Computed values

r2SCAN+rVV10 predicts that CsTaS3 (Pna21, #33) has a cell volume of 555.2 Å³, a number of formula units Z of 4 and a volume per atom of 27.76 Å³.